At the DFT-LDA level, CdSiN₂ [P6̄m2, No. 187] shows a conventional cell volume of 54.93 Å³ and a number of atoms in the cell of 4.
At the MACE-MPA-0 (machine-learned potential) level, Ni₄CdSb [C2/m, No. 12] shows a cell volume (12 atoms) of 166.4 Å³.